{"compound": "Mn3Ni2(101) surface", "space_group": "P4/mmm", "system": "10.8-Å-thick slab", "method": "PBEsol", "remark": "doubtful", "theoretical band gap [eV]": 0.00}